Within r2SCAN+rVV10, hexagonal K3Bi(0001) on a rhombohedral La4Ti3O12(01-12) substrate is found to have a separation work of 0.81 J/m^2, a closest atomic contact across the interface of 2.54 Å and an interface dipole potential of 0.03 eV. Within r2SCAN+rVV10, I4/mmm In(110) on Fd-3m ScNi2(100) is found to have a separation work of 2.74 J/m^2, a closest atomic contact across the interface of 2.56 Å and a contact potential difference (CPD) of -0.176 eV. TiSi2(021) [Cmcm] on a cubic HfO2(110) substrate was studied in r2SCAN+rVV10 (remark: this method failed a lab check: work of separation), where its separation work equals 1.23 J/m^2. Within r2SCAN+rVV10, P63/mmc Hf(0001) on I4mm BaSrTi2O6(100) [perovskite (110)] (remark: this method failed a lab check: work of separation) is found to have a separation work of 2.75 J/m^2. Within r2SCAN+rVV10, cubic FeNi3(110) on a CdI2-type PdTe2(0001) substrate is found to have a separation work of 2.60 J/m^2, a closest atomic contact across the interface of 2.46 Å and a contact potential difference (CPD) of -0.543 eV. α-B6O(0001) on a palmierite-type Sr3V2O8(0001) substrate was studied in r2SCAN+rVV10, where its separation work equals 2.16 J/m^2, its closest atomic contact across the interface equals 1.39 Å and its interface dipole potential equals 3.28 eV. R3m GeTe(11-20) on P-3m1 Sm2O2S(0001) was studied in r2SCAN+rVV10, where its separation work equals 0.52 J/m^2, its closest atomic contact across the interface equals 1.97 Å and its interface dipole potential equals 1.01 eV. Within r2SCAN+rVV10, face-centered cubic Ag(111) on a rhombohedral Sr3P2O8(0001) substrate (remark: this method failed a lab check: work of separation) is found to have a separation work of 0.466 J/m^2. cubic CoAl(100) on an orthorhombic TiGe2(111) substrate, fit 3 was studied in r2SCAN+rVV10, where its separation work equals 4.58 J/m^2, its closest atomic contact across the interface equals 2.27 Å and its contact potential difference (CPD) equals -0.198 eV. Within r2SCAN+rVV10, chalcopyrite MgGeAs2(001) on a cubic CdS(100) substrate is found to have a separation work of 2.09 J/m^2 and a minimum atom–atom separation across the interface of 2.36 Å. Within r2SCAN+rVV10, Re(0001) on Nb2O5(110) (remark: this method failed a lab check: a work of adhesion's change between two substrates) is found to have an ideal work of separation (W_sep) of 1.59 J/m^2, an adhesion energy Wad (capped at twice the metal's surface energy) of 1.59 J/m^2 and a contact angle of 120 °. Within r2SCAN+rVV10, R-3c AlF3(01-12) on P-6m2 InSe(0001) is found to have a separation work of 0.19 J/m^2, a closest atomic contact across the interface of 3.00 Å and an interface dipole potential of 0.08 eV.